{"formula": "Mo16NbZn6LiO56", "sg": "P1, triclinic", "xc": "DFT-r2SCAN", "unit-cell volume (80 atoms) [Å³]": 1414, "volume per atom [Å³]": 17.67}
{"formula": "β′-Cu4Ti", "xc": "DFT-HSE06", "unit-cell volume (Z = 2) [Å³]": 126.3}
{"formula": "TlKCO3", "sg": "C2/c, monoclinic", "xc": "DFT-r2SCAN", "unit-cell volume [Å³]": 391.2, "number of formula units Z": 4, "volume per atom [Å³]": 16.30}
{"formula": "BiCu3Te4", "sg": "C2/m, monoclinic", "xc": "HISS", "unit-cell volume [Å³]": 402.0, "number of atoms in the cell": 16, "volume per atom [Å³]": 25.12}